{"compound": "monoclinic KCoPO4·H2O", "space_group": "No. 7", "method": "r2SCAN+U and HSE06", "remark": "signs depend on the cell's orientation", "piezoelectric stress constant (e11) [C/m²]": -0.35, "piezoelectric stress constant (e12) [C/m²]": -0.11, "piezoelectric stress constant (e13) [C/m²]": -0.31, "piezoelectric stress constant (e15) [C/m²]": -0.13, "piezoelectric stress constant (e24) [C/m²]": -0.04, "piezoelectric stress constant (e26) [C/m²]": 0.15}
{"compound": "KZn2(BO3)Br2", "space_group": "R32", "method": "r2SCAN", "remark": "signs depend on the cell's orientation", "piezoelectric stress constant (e11) [C/m²]": -0.12, "piezoelectric stress constant (e14) [C/m²]": 0.01}
{"compound": "trigonal MgMnTeO6", "space_group": "No. 149", "method": "r2SCAN+U and HSE06", "remark": "signs depend on the cell's orientation", "piezoelectric stress constant (e14) [C/m²]": 0.15, "piezoelectric stress constant (e22) [C/m²]": -0.18}
{"compound": "orthorhombic SrCaMgP2", "space_group": "No. 36", "method": "r2SCAN+rVV10 and r2SCAN", "remark": "signs depend on the cell's orientation", "piezoelectric stress constant (e15) [C/m²]": 0.05, "piezoelectric stress constant (e24) [C/m²]": 0.22, "piezoelectric stress constant (e31) [C/m²]": -0.14, "piezoelectric stress constant (e32) [C/m²]": 0.54, "piezoelectric stress constant (e33) [C/m²]": -0.79}
{"compound": "rhombohedral NiSnO3", "space_group": "No. 161", "method": "r2SCAN+U and HSE06", "remark": "signs depend on the cell's orientation", "piezoelectric stress constant (e15) [C/m²]": 0.23, "piezoelectric stress constant (e22) [C/m²]": 0.13, "piezoelectric stress constant (e31) [C/m²]": -0.02, "piezoelectric stress constant (e33) [C/m²]": -0.53}
{"compound": "cubic ThPtSn", "space_group": "No. 216", "method": "r2SCAN", "remark": "signs depend on the cell's orientation", "piezoelectric stress constant (e14) [C/m²]": 0.51}
{"compound": "monoclinic Sr2VO3(PO4)", "space_group": "No. 8", "method": "r2SCAN", "remark": "signs depend on the cell's orientation", "piezoelectric stress constant (e31) [C/m²]": 0.00, "piezoelectric stress constant (e32) [C/m²]": -0.17, "piezoelectric stress constant (e33) [C/m²]": -0.07, "piezoelectric stress constant (e35) [C/m²]": -0.05}
{"compound": "NiGeO2", "space_group": "P1", "method": "r2SCAN+U and HSE06", "remark": "signs depend on the cell's orientation", "piezoelectric stress constant (e21) [C/m²]": -0.16, "piezoelectric stress constant (e22) [C/m²]": -1.44, "piezoelectric stress constant (e23) [C/m²]": -1.39, "piezoelectric stress constant (e24) [C/m²]": -0.50, "piezoelectric stress constant (e25) [C/m²]": -0.55, "piezoelectric stress constant (e26) [C/m²]": 0.01}
{"compound": "triclinic LaCuFeO4(O2)", "space_group": "No. 1", "method": "r2SCAN+U and HSE06", "remark": "signs depend on the cell's orientation", "piezoelectric stress constant (e31) [C/m²]": 0.00, "piezoelectric stress constant (e32) [C/m²]": -0.50, "piezoelectric stress constant (e33) [C/m²]": -0.33, "piezoelectric stress constant (e34) [C/m²]": 0.20, "piezoelectric stress constant (e35) [C/m²]": -0.21, "piezoelectric stress constant (e36) [C/m²]": -0.10}
{"compound": "orthorhombic Sr2InAlO5", "space_group": "No. 36", "method": "r2SCAN", "remark": "signs depend on the cell's orientation", "piezoelectric stress constant (e15) [C/m²]": 0.06, "piezoelectric stress constant (e24) [C/m²]": 0.35, "piezoelectric stress constant (e31) [C/m²]": -0.07, "piezoelectric stress constant (e32) [C/m²]": 0.37, "piezoelectric stress constant (e33) [C/m²]": 0.75}
{"compound": "rhombohedral TlIO3", "space_group": "No. 160", "method": "r2SCAN", "remark": "signs depend on the cell's orientation", "piezoelectric stress constant (e15) [C/m²]": 1.18, "piezoelectric stress constant (e22) [C/m²]": 0.39, "piezoelectric stress constant (e31) [C/m²]": 0.59, "piezoelectric stress constant (e33) [C/m²]": 1.54}
{"compound": "monoclinic ordered Sn0.75Ge0.25S", "space_group": "No. 6", "method": "r2SCAN+rVV10 and r2SCAN", "remark": "signs depend on the cell's orientation", "piezoelectric stress constant (e31) [C/m²]": -0.16, "piezoelectric stress constant (e32) [C/m²]": -0.19, "piezoelectric stress constant (e33) [C/m²]": -0.48, "piezoelectric stress constant (e35) [C/m²]": -0.07}
{"compound": "triclinic Mg2InMoO6", "space_group": "No. 1", "method": "r2SCAN+U and HSE06", "remark": "signs depend on the cell's orientation", "piezoelectric stress constant (e21) [C/m²]": -0.59, "piezoelectric stress constant (e22) [C/m²]": 0.25, "piezoelectric stress constant (e23) [C/m²]": -0.10, "piezoelectric stress constant (e24) [C/m²]": 0.46, "piezoelectric stress constant (e25) [C/m²]": -0.20, "piezoelectric stress constant (e26) [C/m²]": 0.41}
{"compound": "rhombohedral ordered MgSe0.75S0.25", "space_group": "No. 160", "method": "r2SCAN+rVV10 and r2SCAN", "remark": "signs depend on the cell's orientation", "piezoelectric stress constant (e15) [C/m²]": 0.15, "piezoelectric stress constant (e22) [C/m²]": -0.21, "piezoelectric stress constant (e31) [C/m²]": 0.15, "piezoelectric stress constant (e33) [C/m²]": -0.31}
{"compound": "tetragonal Zn2GeO4", "space_group": "No. 91", "method": "r2SCAN", "remark": "signs depend on the cell's orientation", "piezoelectric stress constant (e14) [C/m²]": 0.01}
{"compound": "monoclinic Ag2SiTe3", "space_group": "No. 9", "method": "r2SCAN+rVV10 and r2SCAN", "remark": "signs depend on the cell's orientation", "piezoelectric stress constant (e31) [C/m²]": 0.14, "piezoelectric stress constant (e32) [C/m²]": -0.01, "piezoelectric stress constant (e33) [C/m²]": 0.01, "piezoelectric stress constant (e35) [C/m²]": -0.07}
{"compound": "TiP2S6", "space_group": "Fdd2", "method": "r2SCAN+rVV10 and r2SCAN", "remark": "signs depend on the cell's orientation", "piezoelectric stress constant (e15) [C/m²]": -0.03, "piezoelectric stress constant (e24) [C/m²]": 0.07, "piezoelectric stress constant (e31) [C/m²]": 0.08, "piezoelectric stress constant (e32) [C/m²]": 0.11, "piezoelectric stress constant (e33) [C/m²]": 0.23}
{"compound": "Na2ZnSi3O8", "space_group": "P21", "method": "r2SCAN", "remark": "signs depend on the cell's orientation", "piezoelectric stress constant (e14) [C/m²]": -0.07, "piezoelectric stress constant (e16) [C/m²]": 0.01, "piezoelectric stress constant (e21) [C/m²]": 0.08, "piezoelectric stress constant (e22) [C/m²]": -0.11, "piezoelectric stress constant (e23) [C/m²]": -0.05, "piezoelectric stress constant (e25) [C/m²]": -0.06}
{"compound": "triclinic PtSi3As2", "space_group": "No. 1", "method": "r2SCAN", "remark": "signs depend on the cell's orientation", "piezoelectric stress constant (e31) [C/m²]": -0.05, "piezoelectric stress constant (e32) [C/m²]": -0.01, "piezoelectric stress constant (e33) [C/m²]": 0.16, "piezoelectric stress constant (e34) [C/m²]": -0.24, "piezoelectric stress constant (e35) [C/m²]": 0.12, "piezoelectric stress constant (e36) [C/m²]": 0.06}
{"compound": "Co3TeO6", "space_group": "R3", "method": "r2SCAN+U and HSE06", "remark": "signs depend on the cell's orientation", "piezoelectric stress constant (e11) [C/m²]": -0.21, "piezoelectric stress constant (e14) [C/m²]": 0.03, "piezoelectric stress constant (e15) [C/m²]": 0.12, "piezoelectric stress constant (e22) [C/m²]": 0.01, "piezoelectric stress constant (e31) [C/m²]": 0.11, "piezoelectric stress constant (e33) [C/m²]": 0.45}
{"compound": "tetragonal Zr2Ni2InSb", "space_group": "No. 122", "method": "r2SCAN", "remark": "signs depend on the cell's orientation", "piezoelectric stress constant (e14) [C/m²]": 0.09, "piezoelectric stress constant (e36) [C/m²]": 0.08}
{"compound": "monoclinic Ba3SrN2F2", "space_group": "No. 8", "method": "r2SCAN", "remark": "signs depend on the cell's orientation", "piezoelectric stress constant (e11) [C/m²]": 0.49, "piezoelectric stress constant (e12) [C/m²]": 0.06, "piezoelectric stress constant (e13) [C/m²]": -0.16, "piezoelectric stress constant (e15) [C/m²]": -0.13, "piezoelectric stress constant (e24) [C/m²]": -0.40, "piezoelectric stress constant (e26) [C/m²]": 0.93}
{"compound": "La5Mo4O16", "space_group": "P1", "method": "r2SCAN+U and PBEsol+U", "remark": "signs depend on the cell's orientation", "piezoelectric stress constant (e21) [C/m²]": 0.01, "piezoelectric stress constant (e22) [C/m²]": 0.14, "piezoelectric stress constant (e23) [C/m²]": 0.03, "piezoelectric stress constant (e24) [C/m²]": -0.18, "piezoelectric stress constant (e25) [C/m²]": 0.10, "piezoelectric stress constant (e26) [C/m²]": 0.05}
{"compound": "cubic TaNiGa", "space_group": "No. 216", "method": "r2SCAN", "remark": "signs depend on the cell's orientation", "piezoelectric stress constant (e14) [C/m²]": 0.23}
{"compound": "orthorhombic CdBeTe2", "space_group": "No. 31", "method": "r2SCAN+rVV10 and r2SCAN", "remark": "signs depend on the cell's orientation", "piezoelectric stress constant (e15) [C/m²]": 0.04, "piezoelectric stress constant (e24) [C/m²]": 0.06, "piezoelectric stress constant (e31) [C/m²]": -0.03, "piezoelectric stress constant (e32) [C/m²]": -0.05, "piezoelectric stress constant (e33) [C/m²]": -0.05}
{"compound": "monoclinic NH4V(NH3)O(PO4)", "space_group": "No. 4", "method": "r2SCAN+U+rVV10 and HSE06", "remark": "signs depend on the cell's orientation", "piezoelectric stress constant (e14) [C/m²]": 0.06, "piezoelectric stress constant (e16) [C/m²]": -0.17, "piezoelectric stress constant (e21) [C/m²]": -0.26, "piezoelectric stress constant (e22) [C/m²]": -0.15, "piezoelectric stress constant (e23) [C/m²]": -0.13, "piezoelectric stress constant (e25) [C/m²]": 0.00}
{"compound": "orthorhombic SiTe", "space_group": "No. 36", "method": "r2SCAN+rVV10 and r2SCAN", "remark": "signs depend on the cell's orientation", "piezoelectric stress constant (e15) [C/m²]": -0.20, "piezoelectric stress constant (e24) [C/m²]": 0.13, "piezoelectric stress constant (e31) [C/m²]": 0.05, "piezoelectric stress constant (e32) [C/m²]": -0.19, "piezoelectric stress constant (e33) [C/m²]": -0.40}
{"compound": "NiCoV4O12", "space_group": "P1", "method": "r2SCAN+U and HSE06", "remark": "signs depend on the cell's orientation", "piezoelectric stress constant (e11) [C/m²]": 0.04, "piezoelectric stress constant (e12) [C/m²]": 0.01, "piezoelectric stress constant (e13) [C/m²]": 0.02, "piezoelectric stress constant (e14) [C/m²]": 0.00, "piezoelectric stress constant (e15) [C/m²]": 0.03, "piezoelectric stress constant (e16) [C/m²]": -0.02}
{"compound": "rhombohedral MgGe(SO4)3", "space_group": "No. 161", "method": "r2SCAN", "remark": "signs depend on the cell's orientation", "piezoelectric stress constant (e15) [C/m²]": -0.19, "piezoelectric stress constant (e22) [C/m²]": 0.09, "piezoelectric stress constant (e31) [C/m²]": -0.01, "piezoelectric stress constant (e33) [C/m²]": 0.02}
{"compound": "orthorhombic Cd3TeS2", "space_group": "No. 43", "method": "r2SCAN+rVV10 and r2SCAN", "remark": "signs depend on the cell's orientation", "piezoelectric stress constant (e15) [C/m²]": -0.24, "piezoelectric stress constant (e24) [C/m²]": 0.25, "piezoelectric stress constant (e31) [C/m²]": -0.21, "piezoelectric stress constant (e32) [C/m²]": 0.24, "piezoelectric stress constant (e33) [C/m²]": 0.02}